r2SCAN+rVV10 shifted to the HSE06 gap predicts that C24H16N2 in #8 has a n_∞ of 1.95, an electronic contribution to the dielectric constant of 3.82, a refractive index at a wavelength of 589 nm of 2.05, a zero-frequency electronic birefringence Δn(0) of 0.460, a birefringence at 589 nm of 0.536 and an Abbe's number of 12.